Computed values

Compound  Space group  Case  Method  a-axis phonon thermal conductivity κ_ph [W/mK]  κ_L,b [W/mK]  Lattice thermal conductivity along [001] [W/mK]
Ca2Hf3S8  C2/m  at 600 K  DFT (r2SCAN)  1.5  1.8  2.1
CaSrBa2Se4  P2/m, no. 10  600 K  r2SCAN+rVV10  2.2  2.5  2.2